Computed values

rhombohedral zinc silicate (R-3), Sc_Si defect
functional: the study of a defect (r²SCAN, along one configuration coordinate)
full width at half height of the defect luminescence band at room temperature: 0.64 eV
HR factor of the defect: 17.1

orthorhombic Li4AgCrCl8 (Cmmm)
functional: r²SCAN + SOC
magnetic anisotropy constant K: 0.011 MJ/m³
magnetocrystalline anisotropy (MCA): 0.020 meV per magnetic atom
μ₀M_spin: 0.13 T